Simulation summary

We ran r²SCAN+rVV10 on cubic Rb$_{2}$GeCl$_{6}$ (space group Fm$\bar{3}$m, #225) and found that its unit-cell volume (36 atoms) is 947.5 Å³.
We ran PET-OMat-S (machine-learned potential) on AgPtAu (space group C2/c) and found that its unit-cell volume (Z = 4) is 203.7 Å³ and its volume per atom is 16.98 Å³.
We ran PBEsol on orthorhombic ordered AlAs$_{0.75}$Sb$_{0.25}$ (space group Amm2, #38) and found that its unit-cell volume (16 atoms) is 391.1 Å³.
When orthorhombic Ga$_{3}$AlSbP$_{2}$N (space group Pmm2, #25) is calculated with r2SCAN, the unit-cell volume is 152.4 Å³, the number of formula units Z is 1 and the volume per atom is 19.04 Å³.
We ran MACE-MPA-0 (machine-learned potential) on tetragonal LuCo$_{2}$Ge$_{2}$ (space group I4/mmm, #139) and found that its unit-cell volume is 155.0 Å³ and its number of atoms in the cell is 10.
When rhombohedral NaAs$_{3}$ (space group R$\bar{3}$m, #166) is calculated with r2SCAN, the unit-cell volume (hexagonal axes, Z = 3) is 419.5 Å³.
We ran PBE on SiC7 (space group P-43m) and found that its unit-cell volume (Z = 1) is 55.30 Å³.
When orthorhombic Ga$_{3}$BP$_{3}$As (space group Amm2, #38) is calculated with rev-vdW-DF2, the unit-cell volume is 300.2 Å³ and the number of atoms in the cell is 16.
When BiI (space group F-43m) is calculated with LDA, the unit-cell volume is 390.3 Å³, the number of atoms in the cell is 8 and the volume per atom is 48.79 Å³.
We ran r²SCANh on orthorhombic LiAlP$_{2}$ (space group C222$_{1}$, #20) and found that its unit-cell volume (16 atoms) is 284.5 Å³ and its volume per atom is 17.78 Å³.
When In17N12 (space group R3m) is calculated with r²SCAN+rVV10, the unit-cell volume (hexagonal axes, Z = 3) is 1522 Å³.
We ran PET-MAD-S 1.6 (machine-learned potential) on tetragonal CoNb$_{6}$ (space group I4/mmm, #139) and found that its unit-cell volume is 237.0 Å³, its number of formula units Z is 2 and its volume per atom is 16.93 Å³.
We ran PBEsol on orthorhombic Fe$_{2}$MnPd (space group Cmmm, #65) (remark: not the ground state) and found that its unit-cell volume (Z = 2) is 99.68 Å³ and its volume per atom is 12.46 Å³.
We ran HSE06 on orthorhombic HfTi$_{2}$V$_{6}$Mn$_{3}$ (space group Immm, #71) and found that its unit-cell volume is 323.7 Å³ and its number of atoms in the cell is 24.
When trigonal CdThTeO$_{6}$ (space group P312, #149) is calculated with r²SCAN+rVV10, the unit-cell volume (Z = 1) is 125.9 Å³.
We ran r²SCAN+U on rhombohedral NiAl$_{2}$GeO$_{6}$ (space group R3, #146) and found that its unit-cell volume (hexagonal axes) is 270.6 Å³, its number of formula units Z is 3 and its volume per atom is 9.020 Å³.